Q: What does PBE0 give for cesium copper sulfide (CsCuS₆) (P1̄, no. 2)?
A: The computed smallest direct gap is 3.16 eV.
When it is measured, the band gap is 2.2 eV.

Task: estimate the r2SCAN meta-GGA result for zirconium titanium arsenide (ZrTi₃As₂) (I4mm, no. 107).
Answer: electronic density of states at the Fermi level N(EF) 0.51 per eV per atom